First-principles data

According to PBEsol, with HSE06's band energies, AlS (P63/mmc) has a weighted hole mobility, the mobility times the density-of-states mass to the power 3/2 of 170 cm²/(V s) and a hole mobility in the basal plane, where the crystal is tetragonal, trigonal or hexagonal of 4 cm²/(V s).